DFT results

Formula  Symmetry  Functional  Magnetic moment [μB/formula unit]
D023 zirconium trialuminide  I4/mmm, no. 139  DFT-r2SCAN  0.00